First-principles data

orthorhombic Rb2SnO2 (P2_12_12_1), holes by r²SCAN + SOC => Seebeck coefficient at 600 K (doping 1e+18 per cm³) 661 μV/K, Seebeck coefficient at 600 K (doping 1e+19 per cm³) 463 μV/K, Seebeck coefficient at 600 K (doping 1e+20 per cm³) 269 μV/K, Seebeck coefficient at 600 K (doping 1e+21 per cm³) 101 μV/K
BiScO3 (R3c), electrons by HSE06 + SOC => Seebeck coefficient at 600 K (doping 1e+18 per cm³) -639 μV/K, Seebeck coefficient at 600 K (doping 1e+19 per cm³) -442 μV/K, Seebeck coefficient at 600 K (doping 1e+20 per cm³) -249 μV/K, Seebeck coefficient at 600 K (doping 1e+21 per cm³) -88 μV/K
AgHgAsS3 (Cc), holes by r²SCAN + SOC => Seebeck coefficient at 600 K (doping 1e+18 per cm³) 715 μV/K, Seebeck coefficient at 600 K (doping 1e+19 per cm³) 517 μV/K, Seebeck coefficient at 600 K (doping 1e+20 per cm³) 322 μV/K, Seebeck coefficient at 600 K (doping 1e+21 per cm³) 143 μV/K
RbGeIO6 (P312), electrons by HSE06 + SOC => Seebeck coefficient at 600 K (doping 1e+18 per cm³) -528 μV/K, Seebeck coefficient at 600 K (doping 1e+19 per cm³) -332 μV/K, Seebeck coefficient at 600 K (doping 1e+20 per cm³) -153 μV/K, Seebeck coefficient at 600 K (doping 1e+21 per cm³) -44 μV/K
orthorhombic BaNiC2 (Amm2), electron transport by HSE06 + SOC => Seebeck coefficient at 600 K (doping 1e+18 per cm³) -711 μV/K, Seebeck coefficient at 600 K (doping 1e+19 per cm³) -531 μV/K, Seebeck coefficient at 600 K (doping 1e+20 per cm³) -334 μV/K, Seebeck coefficient at 600 K (doping 1e+21 per cm³) -147 μV/K
tetragonal BaO2 (I4/mmm), holes by r²SCAN + SOC => Seebeck coefficient at 600 K (doping 1e+18 per cm³) 848 μV/K, Seebeck coefficient at 600 K (doping 1e+19 per cm³) 650 μV/K, Seebeck coefficient at 600 K (doping 1e+20 per cm³) 452 μV/K, Seebeck coefficient at 600 K (doping 1e+21 per cm³) 263 μV/K
K2CuVS4 (Fddd), electrons by r²SCAN + SOC (remark: The undoped crystal's own electrons and holes change the coefficient by 10 μV/K or more up to 10¹⁸ per cm³ at 900 K, and the second set's often at heavier doping and lower temperature too. Those values hang on the gap, and on giving electrons and holes the same relaxation time. r2SCAN usually makes a gap too narrow. HSE06 gives these bands a gap of 2.29 eV) => Seebeck coefficient at 600 K (doping 1e+18 per cm³) -744 μV/K, Seebeck coefficient at 600 K (doping 1e+19 per cm³) -546 μV/K, Seebeck coefficient at 600 K (doping 1e+20 per cm³) -348 μV/K, Seebeck coefficient at 600 K (doping 1e+21 per cm³) -156 μV/K
trigonal BaMgO2 (P3_121), holes by r²SCAN + SOC (remark: The holes are so heavy that they may hop rather than move in bands, which the calculation assumes) => Seebeck coefficient at 600 K (doping 1e+18 per cm³) 837 μV/K, Seebeck coefficient at 600 K (doping 1e+19 per cm³) 638 μV/K, Seebeck coefficient at 600 K (doping 1e+20 per cm³) 440 μV/K, Seebeck coefficient at 600 K (doping 1e+21 per cm³) 242 μV/K